PBEsol+SOC gives Hf3Sn (Pm-3m) a volume of the unit cell of 83.55 Å³, a number of formula units Z of 1 and a volume per atom of 20.89 Å³.
DFT-PBE predicts that PrCoGa (Pnma) has a unit cell volume of 231.5 Å³, a number of atoms in the cell of 12 and a volume per atom of 19.29 Å³.
r2SCAN+rVV10 predicts that tantalum niobium palladium telluride (TaNbPdTe6) (#8) has a unit cell volume of 493.5 Å³ and a number of atoms in the cell of 18.
GFN1-xTB (tight binding) gives lead carbide (PbC7) (#187) (remark: doubtful: it relaxed to a cell whose proportions differ from the given one's by over 8%) a cell volume V of 99.00 Å³ and a number of atoms in the cell of 8.
DFT-PBE predicts that Pb3Sn3STe5 (Pmmm) has a unit cell volume (12 atoms) of 394.9 Å³.
DFT-PBEsol predicts that calcium platinum oxide (Ca2PtO4) (#55) has a unit cell volume of 173.2 Å³, a number of formula units Z of 2 and a volume per atom of 12.37 Å³.
DFT (r2SCAN) gives barium nickel oxide (BaNiO2) (#152) a unit-cell volume of 196.9 Å³ and a number of atoms in the cell of 12.
r2SCAN+rVV10 gives cesium neodymium zinc telluride (CsNdZnTe3) (#63) a volume of the conventional unit cell of 889.7 Å³ and a number of atoms in the cell of 24.
DFT-PBEsol gives lanthanum yttrium gold germanide (LaYAuGe) (#38) a volume of the conventional unit cell of 199.9 Å³ and a number of atoms in the cell of 8.
PET-MAD-S 1.6 (machine-learned potential) predicts that CaZn3Cu2 (P6/mmm) has a unit cell volume of 95.99 Å³ and a number of formula units Z of 1.
SevenNet-0 (machine-learned potential) gives rhombohedral BiFeO3 (R3c) (remark: not the ground state) a cell volume V (hexagonal axes, Z = 6) of 388.2 Å³.
DFT (r2SCAN) gives AgBiS2 (C2/c) a unit-cell volume of 362.6 Å³ and a number of formula units Z of 4.
r2SCAN+rVV10 predicts that antimony arsenide (#198) has a unit cell volume of 225.1 Å³, a number of formula units Z of 4 and a volume per atom of 28.14 Å³.
SevenNet-l3i5+D3(BJ) (machine-learned potential) predicts that xenotime-type scandium orthoarsenate has a unit cell volume of 282.5 Å³ and a number of formula units Z of 4.
vdW-DF3-opt2 predicts that Tl2BiP2S7 (#15) has a unit cell volume of 2427 Å³ and a number of atoms in the cell of 96.
r2SCAN+U gives Li2HfMoO6 (R3) a unit cell volume (hexagonal axes) of 318.0 Å³ and a number of atoms in the cell of 30.
rev-vdW-DF2 gives PbHfCSn (#160) a cell volume (hexagonal axes) of 558.3 Å³ and a number of formula units Z of 6.
DFT (r2SCAN) predicts that Ta6CoSb (Pm-3) has a cell volume (8 atoms) of 139.5 Å³ and a volume per atom of 17.44 Å³.
DFT-PBEsol gives strontium hafnium zirconium oxide (Sr2HfZrO6) (#38) a conventional cell volume (20 atoms) of 278.6 Å³.
hybrid DFT (HSE06) predicts that LiFeSeS (#24) (remark: not the ground state; doubtful) has a conventional cell volume (16 atoms) of 309.8 Å³ and a volume per atom of 19.36 Å³.
DFT-PBEsol gives Na2La2Se3S (#8) a volume of the unit cell of 431.4 Å³, a number of formula units Z of 2 and a volume per atom of 26.96 Å³.
PET-MAD-S 1.6 (machine-learned potential) gives copper gallium tin nitride (CuGa2SnN4) (#187) a unit cell volume (Z = 1) of 96.33 Å³ and a volume per atom of 12.04 Å³.
optB86b-vdW predicts that scheelite-type PbWO4 (I41/a) has a cell volume of 362.6 Å³ and a number of atoms in the cell of 24.
DFT (r2SCAN) predicts that Na2Si5O11 (#36) has a cell volume of 1015 Å³ and a number of formula units Z of 4.